First-principles data

With r2SCAN, we obtain for Pb2AgCuNi4 (Pmm2, no. 25) (superlattice with a 1 + 1 repeat) an E_f of 0.20 eV atom⁻¹.
Calculations on Ag6Mg5Y (P2/m, no. 10) with r2SCAN yield an E_f of -0.21 eV atom⁻¹.
With r2SCAN+U, we obtain for ordered Ba2FeW0.5Mo0.5O6 (C2, no. 5) an EFG Vzz (Fe) of 15.2 ×10²¹ V/m², an EFG asymmetry (Fe) of 0.05, an EFG Vzz (W) of -4.45 ×10²¹ V/m², an EFG asymmetry (W) of 0.10, an EFG Vzz (Mo) of -2.44 ×10²¹ V/m² and an EFG asymmetry (Mo) of 0.05.
Calculations on Zr4ScN4 (I4/m, no. 87) with r2SCAN (remark: metallic, and in good metals electrons carry most of the heat) yield a bulk/shear modulus ratio of 1.59, a longitudinal speed of sound of 7.65 km/s, a transverse sound velocity of 4.47 km/s, a mean acoustic wave velocity of 4.96 km/s, a θ_Debye of 622 K and a minimum lattice thermal conductivity κ_min of 1.6 W/mK.
Calculations on potassium replacing barium (K_Ba) in barium hexafluorostannate (BaSnF6) (R-3, no. 148) with r2SCAN with HSE06 band edges (remark: further charges may be stable) yield an acceptor ionization energy (0/-) of 2.26 eV and a (0/-) CTL below the CBM of 5.59 eV.
Calculations on tellurium replacing arsenic (Te_As) in Ga2SrAs2 (P2/m, no. 10) (Wyckoff 2n, x = 0.26, y = 0.5, z = 0.53, optimum growth conditions for this defect to form) with r2SCAN with HSE06 band edges yield a formation energy at the VBM for charge state +1 of 1.11 eV, a formation energy at the VBM for charge state 0 of 1.93 eV and a formation energy at the VBM for charge state -1 of 2.81 eV.
Calculations on elpasolite CrNaRb2F6 with r2SCAN+U yield a magnetic polarization J of 0.24 T.
Calculations on Gd2GeB2O8 (Pbcn, no. 60) (temp. 600 K) with r2SCAN yield a median mean free path of heat carriers of 23 nm, a median velocity of the phonons responsible for heat conduction of 2.7 km/s and a median lifetime of the phonons responsible for heat conduction of 8.0 ps.
With HSE06, we obtain for SrIn (Pm-3m) a polycrystalline longitudinal sound velocity of 3.272 km/s, a transverse wave speed cT in a polycrystalline solid of 1.906 km/s and a Debye temperature from elastic constants of 195.2 K.
With r2SCAN+rVV10, we obtain for La8GeSe7 (Fm-3m) a lightness in the CIE L*a*b* color space of 57, a CIE 1976 a* coordinate of -6, a CIELAB b* of 9 and a chroma in the CIE L*a*b* colour space of 11.
Calculations on Mn3Ag4Te8 (R-3m, no. 166) with r2SCAN+rVV10 yield a magnitude of ms(Mn) with SOC of 3.96 Bohr magnetons and a net spin magnetisation including spin-orbit coupling of 10.80 μB per formula unit.
With vdW-DF-cx, we obtain for a (100)-oriented surface of Al2IrTi (I-4m2, no. 119) (9.7 Å thick layer) a density of states within about 0.2 eV of the Fermi energy of 0.627 states/eV per atom.
Calculations on MgNi7Sb2 (I4/mmm) with r2SCAN yield an unscreened Drude plasma frequency ħω_p of 4.19 eV, a ħω of the lowest plasmon of 16.53 eV, a −ε′/ε″ (633 nm) of 0.68, a solar-weighted absorptance of an optically thick sample of 34 %, a luminous transmittance of a 10 nm thick film of 27 % and a width of the energy range where the principal components of Re ε differ in sign of 0.00 eV.
Calculations on K3CrC6N6 (P21/c, no. 14) with r2SCAN yield a calculated E_gap of 2.87 eV.
Calculations on CdAc2N2Br2 (C2/m, no. 12) with HSE06 yield a calculated Eg (direct) of 3.74 eV, a calculated Eg^SOC of 3.43 eV and a calculated minimum direct band gap with spin-orbit coupling of 3.70 eV.
Calculations on In3IrSc12 (P4/mmm, no. 123) with r2SCAN yield a closest Sc–Ir contact distance of 2.92 Å, a dNN(Sc–Sc) of 2.92 Å and a closest Sc–In contact distance of 3.18 Å.